{"compound": "Ba2Fe3O8", "space_group": "P-1", "method": "r²SCAN+U", "mean force-constant self-term for Ba [N/m]": 98, "mean force-constant self-term for Fe [N/m]": 380, "mean force-constant self-term for O [N/m]": 178}